DFT results

Calculations on orthorhombic HfPd [Cmcm] with BEEF-vdW yield a volume of the conventional unit cell (8 atoms) of 151.1 Å³ and a volume per atom of 18.89 Å³.
With PBEsol, we obtain for cubic Mn3Ir [Pm-3m] a volume of the conventional unit cell (Z = 1) of 45.56 Å³.
With r2SCAN+SOC, we obtain for hexagonal LaIr5 [P6/mmm] a volume of the conventional unit cell of 107.0 Å³ and a number of formula units Z of 1.
With r²SCAN, we obtain for cubic LuAu2Sn [Fm-3m] a volume of the conventional unit cell of 330.7 Å³ and a number of atoms in the cell of 16.
With r2SCAN+rVV10, we obtain for orthorhombic Th2Cu2Sn [Cmmm] a volume of the conventional unit cell of 226.2 Å³, a number of formula units Z of 2 and a volume per atom of 22.62 Å³.
Calculations on orthorhombic ordered Cd0.75Hg0.25S0.5Se0.5 [Pmm2] with HSEsol+SOC yield a volume of the conventional unit cell of 209.9 Å³ and a number of atoms in the cell of 8.
Calculations on YIn2AlN4 [Pmm2] with r²SCAN yield a volume of the conventional unit cell of 117.1 Å³ and a number of formula units Z of 1.
With MACE-MPA-0 (machine-learned potential), we obtain for hexagonal close-packed Al a volume of the conventional unit cell (2 atoms) of 32.92 Å³.
With r²SCAN, we obtain for tetragonal ordered GaSb0.8P0.2 [I-4] a volume of the conventional unit cell of 536.8 Å³, a number of atoms in the cell of 20 and a volume per atom of 26.84 Å³.
Calculations on cubic Sc3HgN [Pm-3m] with r²SCAN yield a volume of the conventional unit cell of 86.55 Å³ and a number of atoms in the cell of 5.
With MACE-MPA-0 (machine-learned potential), we obtain for La3GaO [P4/mmm] (remark: doubtful: it relaxed to a cell whose proportions differ from the given one's by over 8%) a volume of the conventional unit cell of 121.6 Å³ and a number of formula units Z of 1.
With PBE, we obtain for B2 RuSi a volume of the conventional unit cell (Z = 1) of 25.34 Å³.
Calculations on orthorhombic Ba2Rh5B4 [Fmmm] with r²SCAN yield a volume of the conventional unit cell of 662.2 Å³, a number of atoms in the cell of 44 and a volume per atom of 15.05 Å³.
With SevenNet-l3i5 (machine-learned potential), we obtain for monoclinic Sr2PtSO6 [C2/m] a volume of the conventional unit cell (Z = 2) of 289.6 Å³.
With MACE-MPA-0 (machine-learned potential), we obtain for Mg4GeSiO8 [I-4] a volume of the conventional unit cell of 340.3 Å³ and a number of atoms in the cell of 28.
With r²SCAN, we obtain for orthorhombic MgMnSTe [Pmc2_1] a volume of the conventional unit cell of 216.9 Å³ and a number of atoms in the cell of 8.
Calculations on Cu2ScAlO4 [P-3m1] with SevenNet-0 (machine-learned potential) yield a volume of the conventional unit cell (Z = 1) of 92.76 Å³ and a volume per atom of 11.60 Å³.
Calculations on ScIr3Al2 [P4/mmm] with OFR2 yield a volume of the conventional unit cell (6 atoms) of 86.09 Å³.
Calculations on triclinic RbBr3 [P-1] with PET-OMAD-S (machine-learned potential) yield a volume of the conventional unit cell (Z = 2) of 324.3 Å³.
With PET-OMAD-S (machine-learned potential), we obtain for orthorhombic Hf3TiIn [Imm2] a volume of the conventional unit cell of 205.3 Å³ and a number of formula units Z of 2.
Calculations on Ti4CoPd [P4/mmm] with HSE06 yield a volume of the conventional unit cell of 91.78 Å³ and a number of formula units Z of 1.
With r2SCAN+rVV10, we obtain for Cs3Sc8S12 [P2/m] a volume of the conventional unit cell of 539.8 Å³ and a number of atoms in the cell of 23.
Calculations on orthorhombic CaCu2GeS4 [I222] with r²SCAN yield a volume of the conventional unit cell (Z = 2) of 326.6 Å³.
Calculations on monoclinic K3AgCoO4 [C2] with r²SCAN yield a volume of the conventional unit cell of 389.0 Å³ and a number of atoms in the cell of 18.
With SevenNet-0 (machine-learned potential), we obtain for tetragonal LaCdIn5 [P4/mmm] a volume of the conventional unit cell (7 atoms) of 192.8 Å³.
Calculations on ilmenite-type LiNbO3 [R-3] with r²SCAN yield a volume of the conventional unit cell (hexagonal axes, Z = 6) of 334.1 Å³.
With PBEsol, we obtain for CsCl-type MnHg [Pm-3m] (remark: not the ground state) a volume of the conventional unit cell (2 atoms) of 34.18 Å³.
Calculations on WC-type TaN with r²SCAN yield a volume of the conventional unit cell of 21.63 Å³ and a number of formula units Z of 1.
With MACE-MPA-0 (machine-learned potential), we obtain for rhombohedral CdGa4Bi4S [R3m] a volume of the conventional unit cell (hexagonal axes, 30 atoms) of 938.4 Å³.
With r²SCAN, we obtain for AgCuHgSiS4 [I-4] a volume of the conventional unit cell (16 atoms) of 331.2 Å³.
Calculations on SrSc2SnO6 [R32] with rigid-ion Morse (force field) yield a volume of the conventional unit cell (hexagonal axes) of 384.1 Å³ and a number of formula units Z of 3.
Calculations on V2HfSi [Fm-3m] with PBEsol (remark: doubtful) yield a volume of the conventional unit cell of 228.0 Å³ and a number of formula units Z of 4.